Computed values

Formula & Symmetry & System & Method & Electronic heat capacity coefficient γ [mJ/(mol K²)] \\
\hline
(10-10) AlNi5 surface & No. 189 & 11.2 Å film & PBEsol+DMFT & 56.898 \\
Ni2HoB2C & No. 139 & - & PBEsol+DMFT & 7.554 \\
(100) MoZrGe surface & No. 62 & 3.5 Å film & PBEsol+DMFT & 8.937 \\
MoTe3S8 & No. 166 & - & PBEsol+DMFT & 21.07 \\
(010) Al5Ti surface & No. 12 & 12.8 Å film & PBEsol+DMFT & 8.658 \\
Ni4Co5 & No. 139 & - & PBEsol+DMFT & 195.93 \\
BiNiPdSrSb & No. 129 & - & PBEsol+DMFT & 6.330 \\
(001) Nb4SbSe8 surface & No. 216 & 5.3 Å film & PBEsol+DMFT & 50.15 \\